Sc2CoAl8 in P4/mmm, (001) surface, ending in 2 Al over Co and, on the other side, ending in ScAl over 2 Al and ScAl by r²SCAN -> mean surface energy γ 1.53 J m⁻², mean direction-averaged surface stress (tensile positive) 2.0 N/m
tetragonal Hf4NbIn3 in No. 123 by r²SCAN -> bulk resistivity times mean free path along the axis where the product is largest 135 ×10⁻¹⁶ Ω m²